GeNiO3 (space group R-3); r²SCAN, with HSE06's ε∞; highest vibration at Γ, with the longitudinal shift 729 cm⁻¹; static birefringence 0.36